Calculated properties

DFT-r2SCAN gives MnCoAs (#129) a magnetic moment per formula unit of 0.00 μB. PBE+U gives Cu6MnO4 (#137) (remark: another spin order may be lower) a total spin moment of 5.00 μB/formula unit. DFT-r2SCAN gives Sc5O6 (#12) a total spin moment per formula unit of 0.00 μB. DFT-r2SCAN predicts that MnAl2Si (#194) has a total magnetic moment of 0.00 μB/formula unit. DFT-PBEsol gives Mn3Fe3Pt2Ni2 (#99) (remark: another spin order may be lower) a magnetic moment of 18.08 μB/formula unit. r²SCAN+rVV10 predicts that RbFeTe2 (#12) has a net magnetic moment of 0.00 μB/formula unit. DFT-r2SCAN gives K3SbFe2O6 (#12) a total moment μ_tot of 0.00 μB per formula unit. DFT-r2SCAN predicts that Pr2Co2I (P63/mmc) (remark: 4f moments left out; the magnetic order is undecided) has a magnetic moment of 2.61 μB/formula unit. DFT-r2SCAN gives MnFeTiO5 (#8) a magnetic moment per formula unit of 0.00 μB. r²SCAN+U+rVV10 gives In2Cr3F8 (#2) a magnetic moment of 0.00 μB per formula unit. RPBE predicts that isoferroplatinum (Pt3Fe) (remark: not the ground state) has a total magnetic moment per formula unit of 4.42 μB. DFT-PBEsol predicts that TlPd2Se3 (#164) has a magnetic moment of 0.00 μB/formula unit. DFT-HSE06 gives chromium(III) selenide (#148) a total magnetic moment of 0.00 μB/formula unit. DFT-r2SCAN predicts that RbNaTiO3 (#15) has a magnetic moment of 0.00 μB per formula unit. DFT-PBEsol gives Mn2Co3Ge (#164) a total spin moment per formula unit of 9.0 μB. DFT-r2SCAN predicts that ThPdGa2 (#63) has a total spin moment of 0.00 μB/formula unit. DFT-PBE predicts that Ba2Ni3 (#164) has a total moment μ_tot of 0.00 μB per formula unit. r²SCAN+U predicts that Ce2FeO5 (#62) has a magnetic moment per formula unit of 0.00 μB. HSE12 predicts that Ni2MnFe (Pmmm) (remark: another spin order may be lower) has a net moment per formula unit of 8.43 μB. BEEF-vdW gives V2MoWO10 (#81) (remark: another spin order may be lower) a total magnetic moment of 2.00 μB/formula unit. r²SCAN+rVV10 predicts that ZrSc2Ir6Co3 (#12) (remark: another spin order may be lower) has a total magnetic moment of 7.00 μB/formula unit. DFT (LDA) predicts that Mo2GaC MAX phase (#194) has a magnetic moment of 0.00 μB per formula unit. DFT-r2SCAN predicts that HfFe6Ge6 (P6/mmm) has a magnetic moment of 0.00 μB/formula unit. DFT-r2SCAN gives Cs2FeF4 (#139) (remark: other calculations of this phase find no net moment) a net magnetic moment of 4.00 μB per formula unit. r²SCAN+U predicts that Na2Ni2TeO6 (Pnma) has a net magnetic moment of 0.00 μB/formula unit. r²SCAN+rVV10 predicts that Tl2AgBr3Cl (#38) has a magnetic moment per formula unit of 0.00 μB. DFT-PBEsol predicts that L10 iron platinum (#123) has a total moment μ_tot of 3.20 μB per formula unit. r²SCAN+rVV10 gives LiIrS2 (#164) a total spin moment of 0.00 μB/formula unit. DFT (LDA) predicts that FeB-type manganese monoboride (#62) has a net magnetisation per formula unit of 1.87 Bohr magnetons. DFT-r2SCAN predicts that tantalum oxynitride (#198) has a net moment of 0.00 μB/formula unit. DFT-r2SCAN predicts that Co15B16Sb (#8) has a total spin moment per formula unit of 0.00 μB. DFT (LDA) gives NiCoSe2 (#166) (remark: another spin order may be lower) a magnetic moment per formula unit of 0.53 μB.